Computed values

DyCuSb2 in No. 129; r²SCAN; lightness (L*): 75; CIELAB a*: 1; yellowness (b*): 1; CIE 1976 a,b chroma: 1
NbSi3CGe3 in Pmm2; GFN1-xTB (tight binding); lowest zone-center optical phonon frequency (negative if imaginary): 68.23 1/cm
Ba2Eu3Si7 in No. 189; r²SCAN (remark: metallic, and in good metals electrons carry most of the heat); K/μ: 1.58; longitudinal sound velocity: 4.43 km/s; transverse sound velocity: 2.59 km/s; mean sound speed: 2.87 km/s; Debye temperature θD: 291 K; lower limit of lattice thermal conductivity: 0.62 W/m·K
K2NaPbF6 in No. 14; r²SCAN; ΔE_hull: 56 meV per atom; crystal binding energy relative to isolated atoms: 3.79 eV per atom; density: 4.18 g/cm³; heat of formation with spin-orbit effects included: -2.667 eV per atom
Tl23Hg(P2O7)6 in No. 143; r²SCAN; density: 7.46 g/cm³; E_hull (compound itself excluded from the hull): 24 meV per atom; crystal binding energy relative to isolated atoms: 4.43 eV per atom
K2Ba2BiSb in No. 115, 1/1 SL; HSE; calculated bandgap energy: 1.43 eV
Hf6RuIn2 in P-62m; r²SCAN; lightness (L*): 74; CIELAB a*: 1; yellowness (b*): 0.00; CIE 1976 a,b chroma: 1
Zr5S4 in I4/m, at 10 GPa; GGA-PBEsol; atomic volume: 18.1 Å^3/atom
NbO2Br in No. 62; r2SCAN+rVV10 shifted to the HSE06 gap; refractive index at 589 nm for light polarized along a: 2.38; b-axis refractive index at 589 nm: 2.46; refractive index n in the crystallographic c direction at λ = 589 nm: 2.44
FeOBr in No. 59; r2SCAN+U; maximum magnetic moment on an individual atom: 3.86 Bohr magnetons; saturation magnetization: 0.00 T; lowest energy among non-FM spin configurations, referenced to FM: -103 meV per magnetic atom
ScPtCuSn in No. 216; r²SCAN; mean density of states in a window of roughly ±0.2 eV centred on EF: 0.325 states/eV per atom; avg. Fermi velocity vF: 5.448 10⁵ m/s
Pb2SmAl3O8 in No. 224, Zr atom occupying a Sm lattice site (ZrSm); r2SCAN with HSE06 band edges (remark: further charges may be stable; The perfect crystal gains by a distortion that a defect or a carrier set off in another calculation, so it is probably unstable at 0 K, and these numbers are for the undistorted form); zero-phonon line for hole capture in charge state 0: 3.46 eV; Franck–Condon relaxation energy on hole trapping by the 0 charge state: 1.04 eV; average phonon energy ⟨ħω⟩ for hole trapping at a defect of charge 0: 38 meV; lower-bound Huang-Rhys factor for capture of a hole by the defect with charge 0: 27.6; classical activation energy for non-radiative capture of a hole by the defect with charge 0: 1.41 eV; free-to-bound emission peak (radiative hole capture, initial q = 0): 2.42 eV
Na5CuF8 in No. 65; r²SCAN; saturation magnetization: 0.12 T
Ir2ZnZr in No. 139; r2SCAN+SOC; atomic volume: 15.7 Å^3/atom
Ti5Ta2Mo5 in No. 12; r²SCAN; worst-axis resistivity scaling figure of merit ρ0 × λ: 15.9 ×10⁻¹⁶ Ω m²
SrIrGe3 in No. 107; r²SCAN; modulus of rigidity (G): 46.0 GPa; Young's modulus (Y): 119 GPa; Poisson's ratio (μ): 0.29; density: 8.16 g/cm³; B: 94.5 GPa; universal elastic anisotropy (AU): 0.04
Ti5B2As in No. 140; r²SCAN; ħω_p: 2.29 eV; rms Fermi velocity ⟨v_F²⟩^(1/2): 1.78 ×10⁵ m/s; ρλ: 19.5 ×10⁻¹⁶ Ω m²; lowest plasma frequency ωp: 2.28 eV; largest principal plasma frequency: 2.30 eV; best-axis ρλ: 17.9 ×10⁻¹⁶ Ω m²
LaFAt2 in R3m, sheet, 3 layers; rVV10 (remark: doubtful: the result may have an error that comes from the set-up or the analysis); surface ionization potential (IP): 5.77 eV
Ag8Te in No. 139; r²SCAN; real permittivity ε′ at 633 nm: -13; ε″(633 nm): 15
Na5FeF8 in Cmmm; r2SCAN+U; atomic volume: 14.0 Å^3/atom
InGa2N3 in No. 9; r²SCAN; In phonon band center: 167 1/cm; Ga phonon band center: 234 1/cm; N phonon band center: 566 1/cm
Sr2Pd5Ga4 in No. 69; r²SCAN; hyperbolic window width: 0.00 eV; average imaginary part of the interband relative permittivity (800–2500 nm): 45
Ba2LaTaO6 in R-3, +1.5% uniaxial strain along [1-100]; HSE; lattice constant c: 14.83 angstrom; density: 7.106 g/cm³; mean distance to the closest neighbouring atom: 2.184 angstrom; shortest O–neighbor distance in the first coordination shell: 1.999 angstrom; longest O bond length in the first coordination shell: 2.004 angstrom; average strain perpendicular to the loading direction: -0.587 %
Y8Pd2Ag in No. 12; r²SCAN; worst-axis resistivity scaling figure of merit ρ0 × λ: 33.0 ×10⁻¹⁶ Ω m²; spin polarisation of the current: 5 %
hexagonal La2O3; PBEsol+D3; calculated smallest direct gap: 3.895 eV [experiment: La2O3 (C-form, Ia-3): optical gap = 5.6 eV (film, onset of strong absorption, UV absorption edge)]
In5GaP5As in P3m1; HSE; calculated bandgap energy: 0.95 eV
TlGaSiO4 in No. 173; r²SCAN; principal EFG component Vzz at the Si site: 0.40 ×10²¹ V/m²; quadrupole asymmetry parameter for silicon: 0.00
SrC8 in No. 191; r²SCAN; shortest C–C bond length: 1.43 angstrom; distance between the nearest strontium and carbon atoms: 2.83 angstrom
YScAl2O6 in No. 26; HSE; calculated bandgap energy: 6.31 eV
Hf2ZnGe2 in No. 12; r²SCAN; distance between the nearest zinc and germanium atoms: 2.46 angstrom; distance between the nearest hafnium and germanium atoms: 2.74 angstrom
LaGaO3 in P4/mbm; r²SCAN; second-order elastic constant C11: 327 GPa; second-order elastic constant C12: 110 GPa; second-order elastic constant C13: 136 GPa; second-order elastic constant C33: 322 GPa; second-order elastic constant C44: 119 GPa; second-order elastic constant C66: 86.6 GPa
Sr5Ca3Mn3Ti5O24 in No. 1; HSE; magnitude of the largest Mn magnetic moment within atomic spheres: 2.57 Bohr magnetons